Calculated properties

At the r2SCAN level, Ca2Ag2Al (Immm, #71) shows a conventional cell volume (10 atoms) of 239.5 Å³.